First-principles data

* La₃Au₃Bi₄ (I4̄3d), temperature: 900, bands: hse06, carriers: holes, doping: 19: strained cells' stresses (r²SCAN) longitudinal modulus C_L as entered in AMSET 118 GPa